Computed values

Ni2Cu2Ge (P-3m1) by HSE06 (remark: doubtful: it includes the strain energy of another functional's geometry) → formation energy 0.03 eV/atom